formula & symmetry & functional & result \\
\hline
orthorhombic NaFe(TeO$_{3}$)$_{2}$ & Pbca & r2SCAN+U & conventional cell volume 1111 Å³; number of atoms in the cell 80 \\
triclinic GaRh$_{2}$V$_{3}$O$_{12}$ (gallium rhodium vanadium oxide) & P-1 & r2SCAN+U & unit-cell volume 466.2 Å³; number of atoms in the cell 36; volume per atom 12.95 Å³ \\
orthorhombic Hf$_{2}$Co$_{2}$SiGe$_{3}$ & Amm2 & DFT-r2SCAN & unit cell volume 244.8 Å³; number of atoms in the cell 16 \\
orthorhombic LaInSe$_{2}$ (lanthanum indium selenide) & Amm2 & DFT (LDA) & cell volume V 198.3 Å³; number of atoms in the cell 8 \\
orthorhombic Zn$_{2}$CrSe$_{3}$ (zinc chromium selenide) & Imm2 & DFT-r2SCAN & conventional cell volume 279.4 Å³; number of atoms in the cell 12 \\
monoclinic GeSeS & P2$_{1}$/c & r2SCANh & volume of the unit cell 329.3 Å³; number of formula units Z 4; volume per atom 27.44 Å³ \\
WMoSn & I4/mmm & HSE12s & unit cell volume (12 atoms) 220.6 Å³ \\
monoclinic CdThF$_{6}$ (cadmium thorium fluoride) & P2$_{1}$/m & DFT-r2SCAN & unit cell volume 209.0 Å³; number of atoms in the cell 16 \\